Calculated properties

C20H12Cd3N14S6(001) (space group P-1, No. 2), outermost layer S (out of NS), subsurface 2 H (out of H2N), C, 2 C, N (out of H2N), CN, H, N (out of NS) and Cd by r2SCAN+rVV10 → computed Eg,surf 2.01 eV
cubic ZrO2 (space group Fm-3m), (331) surface, ending in O over Zr by r2SCAN → computed Eg,surf 3.89 eV
AlInO3(10-10) (space group P63/mmc, No. 194), outermost layer AlO2, subsurface In2O2 by r2SCAN → computed Eg,surf 1.87 eV
potassium perbromate(100) (space group Pnma, No. 62), outermost layer O (out of 3 O), subsurface Br, 2 O (out of 3 O), K, O, O, K and 3 O by r2SCAN → computed Eg,surf 3.62 eV
chloropyromorphite (lead chloride phosphate), (10-12) surface plane, outermost layer O (out of Pb2O), subsurface O (out of Pb2O2), O, a half layer of Pb2P2O2, Pb2O (out of Pb2O2), 2 Pb (out of Pb2O) and O by r2SCAN → computed Eg,surf 3.83 eV
RhSbP (space group P21/c), (010) surface, ending in SbP over Rh by r2SCAN → computed Eg,surf 0.15 eV
C9H4FeN2O4(10-2) (space group P21/c, No. 14), outermost layer OH, subsurface H by r2SCAN+rVV10 → computed Eg,surf 1.08 eV
pyrite-type tin(IV) oxide(100) (space group Pa-3, No. 205), outermost layer O, subsurface Sn by r2SCAN → computed Eg,surf 0.86 eV